Calculated properties

- CrP (I4/mmm): GGA-PBE cell volume V 58.02 Å³, number of atoms in the cell 4
- Al6Rh4NbTa (I4/mmm): optPBE-vdW cell volume V 352.4 Å³, number of formula units Z 2
- FeLiCs4Br8 (P4/mmm): PET-OMat-S (machine-learned potential) cell volume V 663.4 Å³, number of atoms in the cell 14, volume per atom 47.38 Å³
- ScAuF4 (P4/mmm): MS-PBEl cell volume V (6 atoms) 81.52 Å³
- HfGeAs2 (P21/m): r²SCAN+rVV10 cell volume V 1562 Å³, number of atoms in the cell 80
- YCBr (C2/m): r²SCAN+rVV10 cell volume V 257.2 Å³, number of formula units Z 4, volume per atom 21.43 Å³
- FeB-type HfSi: LDA cell volume V 131.1 Å³, number of formula units Z 4
- Mn(SeO3)2 (Pa-3): r²SCAN cell volume V (Z = 4) 470.5 Å³, volume per atom 13.07 Å³